Within r2SCAN+rVV10, La2Ru2Cl (P-6m2) is found to have a formation energy from the elements of -0.9 eV atom⁻¹. Within r2SCAN meta-GGA, Na5Ca5Au2O4 (R-3m) is found to have a formation energy from the elements of -1.7 eV atom⁻¹. RbPF6 (rubidium hexafluorophosphate) (R-3) was studied in r2SCAN0, where its formation energy from the elements equals -3.1 eV atom⁻¹. AgBaPrSe3 (Cmcm) was studied in GGA-PBE, where its formation energy from the elements equals -1.6 eV atom⁻¹. KAgF4 (potassium tetrafluoroargentate) (C2/m) was studied in r2SCAN meta-GGA, where its formation energy from the elements equals -1.9 eV atom⁻¹. ZrH3(BH4) (P63mc) was studied in r2SCAN+D4, where its formation energy from the elements equals -0.1 eV atom⁻¹. Rb4RaPu3O12 (Cm) was studied in r2SCAN+rVV10, where its formation energy from the elements equals -2.6 eV atom⁻¹. Within r2SCAN meta-GGA, CaCd2Sb2 (P-3m1) is found to have a formation energy from the elements of -0.6 eV atom⁻¹. Within HSEsol, SrCd2P2 (P-3m1) is found to have a formation energy from the elements of -0.7 eV atom⁻¹. Within r2SCAN meta-GGA, Hf2SnO6 (P42/mnm) is found to have a formation energy from the elements of -3.1 eV atom⁻¹. SeSO4Cl2 (P1) was studied in rev-vdW-DF2, where its formation energy from the elements equals -0.5 eV atom⁻¹. Experiment gives K2PdCl4 (P4/mmm) a formation enthalpy of -259 kcal/mol. K2PdCl4 (potassium palladium(II) chloride) (P4/mmm) was studied in r2SCAN meta-GGA, where its formation energy from the elements equals -1.6 eV atom⁻¹.